Calculated properties

| Crystal | Space group | Method | Remark | Result |
|---|---|---|---|---|
| beta-tin(II) tungstate | - | r²SCAN with independent particles and HSE06's gap, at 589 nm | - | Δn at 589 nm (for hν < direct E_g) 0.000; refractive index at 589 nm (for photon energies below the direct gap) 2.12 |
| Cs2RbHgH4F | I4/mcm, tetragonal | r²SCAN+rVV10 | - | calculated band gap E_g 3.87 eV |
| LaAgCdP2 | P3m1, trigonal | r²SCAN+rVV10 | - | cell volume per atom 22.2 Å^3/atom |
| Fe3CoPt | Pnma, orthorhombic | DFT-PBE | - | formation energy from the elements -0.05 eV per atom |
| RaBaH3 | P21/m, monoclinic | DFT-r2SCAN | - | formation energy from the elements -0.50 eV per atom |
| KTiBr3 | P63/mmc, hexagonal | r²SCAN+rVV10 | - | density 3.72 g/cm³; cohesive energy 3.66 eV per atom |
| caesium metagermanate | C2/m, monoclinic | r²SCAN+rVV10 | without LO-TO splitting | top zone-centre optical mode 787 cm-1 |
| KAgH3 | Pm-3m, cubic | DFT-r2SCAN | - | cell volume per atom 11.8 Å^3/atom |